Simulation summary

Task: estimate the DFT-r2SCAN result for Na4Pa3UN8 (R-3m).
Answer: electrons per atom (filled shells, U 5f) 2.7, band centre from the valence band top (filled shells, U 5f) -1.42 eV, electrons per atom (filled shells, N 2p) 3.9 and band centre from the valence band top (filled shells, N 2p) -2.74 eV

Q: What does DFT-r2SCAN give for MnAmS3 (Pnma)?
A: The electrons per atom (filled shells, Mn 3d) is 5.2, the band centre from the Fermi level (filled shells, Mn 3d) is -3.68 eV, the electrons per atom (filled shells, Am 6d) is 1.9, the electrons per atom (filled shells, Am 5f) is 6.5, the band centre from the Fermi level (filled shells, Am 5f) is -0.60 eV and the electrons per atom (filled shells, S 3p) is 4.6.

Q: What does DFT-r2SCAN give for Pt3Bi2Se2 (I213)?
A: The electrons per atom (filled shells, Pt 5d) is 8.9, the band centre from the Fermi level (filled shells, Pt 5d) is -3.29 eV, the electrons per atom (filled shells, Bi 6s) is 1.9, the band centre from the Fermi level (filled shells, Bi 6s) is -11.21 eV, the electrons per atom (filled shells, Bi 6p) is 2.8 and the band centre from the Fermi level (filled shells, Bi 6p) is -3.72 eV.

Q: What does r²SCAN+rVV10 give for CaY2Se4 (Imma)?
A: The electrons per atom (filled shells, Y 4d) is 1.8, the electrons per atom (filled shells, Se 4p) is 4.9 and the band centre from the valence band top (filled shells, Se 4p) is -1.95 eV.

Task: estimate the DFT-r2SCAN result for Sc2NiPdGa4 (Amm2).
Answer: electrons per atom (filled shells, Sc 3d) 1.8, band centre from the Fermi level (filled shells, Sc 3d) -1.98 eV, electrons per atom (filled shells, Ni 3d) 8.9, band centre from the Fermi level (filled shells, Ni 3d) -1.96 eV, electrons per atom (filled shells, Pd 4d) 9.2 and band centre from the Fermi level (filled shells, Pd 4d) -3.96 eV

Q: What does r²SCAN+rVV10 give for Cs2NaSb (P63/mmc)?
A: The electrons per atom (filled shells, Cs 5p) is 6.0, the band centre from the valence band top (filled shells, Cs 5p) is -9.57 eV, the electrons per atom (filled shells, Sb 5s) is 1.8, the band centre from the valence band top (filled shells, Sb 5s) is -7.15 eV, the electrons per atom (filled shells, Sb 5p) is 4.7 and the band centre from the valence band top (filled shells, Sb 5p) is -0.35 eV.

Q: What does DFT-r2SCAN give for MnCuAu (I4mm)?
A: The electrons per atom (filled shells, Mn 3d) is 5.6, the band centre from the Fermi level (filled shells, Mn 3d) is -3.03 eV, the electrons per atom (filled shells, Cu 3d) is 9.8, the band centre from the Fermi level (filled shells, Cu 3d) is -2.85 eV, the electrons per atom (filled shells, Au 5d) is 9.7 and the band centre from the Fermi level (filled shells, Au 5d) is -5.09 eV.

Task: estimate the DFT-r2SCAN result for SrY3Ru (P63/mmc).
Answer: electrons per atom (filled shells, Y 4d) 2.0, band centre from the Fermi level (filled shells, Y 4d) -1.38 eV, electrons per atom (filled shells, Ru 4d) 7.5 and band centre from the Fermi level (filled shells, Ru 4d) -2.22 eV

Task: estimate the DFT-r2SCAN result for AlSnO3 (P-31m).
Answer: electrons per atom (filled shells, O 2p) 5.1 and band centre from the valence band top (filled shells, O 2p) -2.64 eV

Task: estimate the r²SCAN+rVV10 result for RbAuBr2Cl (I4/mmm).
Answer: electrons per atom (filled shells, Rb 4p) 6.0, band centre from the valence band top (filled shells, Rb 4p) -10.46 eV, electrons per atom (filled shells, Au 5d) 9.4, band centre from the valence band top (filled shells, Au 5d) -3.65 eV, electrons per atom (filled shells, Br 4p) 5.4 and band centre from the valence band top (filled shells, Br 4p) -2.64 eV

Q: What does DFT-r2SCAN give for Ba14SrIr (Imm2)?
A: The electrons per atom (filled shells, Ba 5p) is 6.0, the band centre from the Fermi level (filled shells, Ba 5p) is -14.71 eV, the electrons per atom (filled shells, Ir 5d) is 8.8 and the band centre from the Fermi level (filled shells, Ir 5d) is -1.92 eV.

Q: What does DFT-r2SCAN give for CoNiSi4 (R-3m)?
A: The electrons per atom (filled shells, Co 3d) is 8.1, the band centre from the Fermi level (filled shells, Co 3d) is -2.61 eV, the electrons per atom (filled shells, Ni 3d) is 8.9, the band centre from the Fermi level (filled shells, Ni 3d) is -3.53 eV, the electrons per atom (filled shells, Si 3p) is 2.8 and the band centre from the Fermi level (filled shells, Si 3p) is -4.94 eV.